{"compound": "ZrSi₅N₈", "space_group": "I-4", "method": "PET-MAD-S 1.6 (machine-learned potential)", "conventional cell volume [Å³]": 294.1, "number of formula units Z": 2}
{"compound": "CrAlH6", "space_group": "R-3", "method": "HSE06", "cell volume (hexagonal axes) [Å³]": 203.2, "number of atoms in the cell": 24}